First-principles data

LiBeP [P4/nmm] by ensemble Monte Carlo (on r2SCAN's valleys corrected by HSE06) -> average electron velocity over the first 50 nm at 100 kV/cm 1.60 10⁷ cm/s, electron drift velocity under an applied field of 100 kV/cm 1.70 10⁷ cm/s